Calculations on SnGeSiO6 [P2, No. 3] with r²SCAN yield a cell volume (9 atoms) of 155.2 Å³. With optB88-vdW, we obtain for PbTi2O5 [Pmmn] a conventional cell volume (Z = 2) of 216.7 Å³ and a volume per atom of 13.54 Å³. With LDA, we obtain for Hf2Ta3 [C2/m, No. 12] a unit cell volume (Z = 2) of 185.5 Å³. Calculations on Mn2Ti7Nb2N9 [I4/mmm] with r²SCAN yield a cell volume V (40 atoms) of 404.8 Å³ and a volume per atom of 10.12 Å³. With r2SCAN+rVV10, we obtain for In2Sn2S5 [Cmc2_1, No. 36] a unit cell volume of 839.2 Å³ and a number of formula units Z of 4. Calculations on RbTlAu2Te2 [C2/m, No. 12] with PBEsol yield a unit cell volume of 368.1 Å³ and a number of atoms in the cell of 12. Calculations on trimethylamine borane (C3H12BN) [P2_1/c, No. 14] with r2SCAN+rVV10 yield a cell volume V of 538.6 Å³ and a number of atoms in the cell of 68. With r²SCAN, we obtain for Y2FeAl4Ge2 [I4/mmm] a unit cell volume (Z = 2) of 333.9 Å³. Calculations on TaNbP2 [Imm2, No. 44] with LDA yield a conventional cell volume of 122.6 Å³ and a number of formula units Z of 2. Calculations on Ca2ScIrO6 [C2/m, No. 12] with r²SCAN yield a unit cell volume of 239.8 Å³ and a number of atoms in the cell of 20. Calculations on RbLi2H3 [P-3m1, No. 164] with MACE-MPA-0 (machine-learned potential) yield a unit cell volume (6 atoms) of 78.81 Å³. Calculations on LaInO [P4/nmm, No. 129] with r²SCAN yield a cell volume V of 143.6 Å³ and a number of formula units Z of 2.